Simulation summary

Within GGA-PBEsol, Pt2PdGa (Fmmm) is found to have a conventional cell volume of 467.8 Å³ and a number of atoms in the cell of 32. Within r²SCAN, BaAg$_{3}$Au$_{2}$ (#191) is found to have a conventional cell volume of 134.8 Å³ and a number of atoms in the cell of 6. PbSi$_{11}$ (#8) was studied in GGA-PBE, where its conventional cell volume equals 522.9 Å³ and its number of atoms in the cell equals 24. hexagonal KAuCl2 (P6_3/mmc, no. 194) was studied in HSE, where its conventional cell volume equals 314.1 Å³ and its number of formula units Z equals 2. CaAuAl (#129) was studied in AM05, where its conventional cell volume equals 129.7 Å³, its number of atoms in the cell equals 6 and its volume per atom equals 21.62 Å³. Within r²SCAN, NbRuP (#62) is found to have a conventional cell volume (Z = 4) of 169.0 Å³. Sr$_{2}$MgO$_{2}$ClBr (#107) was studied in GGA-PBEsol, where its conventional cell volume equals 260.3 Å³ and its number of formula units Z equals 2. KNa2PO4 (I-42m) was studied in MACE-MPA-0 (machine-learned potential), where its conventional cell volume equals 234.1 Å³, its number of atoms in the cell equals 16 and its volume per atom equals 14.63 Å³. Within r²SCAN, YAu$_{3}$Ga$_{2}$ (#12) is found to have a conventional cell volume (24 atoms) of 454.0 Å³. Within GGA-PBEsol, La$_{2}$N (#141) is found to have a conventional cell volume (Z = 4) of 287.2 Å³. ZrPt$_{3}$ (#139) was studied in GGA-PBEsol, where its conventional cell volume (Z = 2) equals 128.5 Å³. In4AsP3 (P-43m) was studied in r²SCAN, where its conventional cell volume equals 211.3 Å³ and its number of formula units Z equals 1. CaZr2Pt2 (I4/mmm) was studied in rev-vdW-DF2, where its conventional cell volume (Z = 2) equals 229.7 Å³. Within SevenNet-l3i5 (machine-learned potential), Ba$_{2}$ZnO$_{3}$ (#71) is found to have a conventional cell volume of 218.5 Å³, a number of formula units Z of 2 and a volume per atom of 18.21 Å³. PrMg2 (Fd-3m) was studied in r²SCAN, where its conventional cell volume equals 659.0 Å³, its number of atoms in the cell equals 24 and its volume per atom equals 27.46 Å³. Within MACE-MPA-0 (machine-learned potential), TaW3 (Pm-3n) is found to have a conventional cell volume (Z = 2) of 133.7 Å³.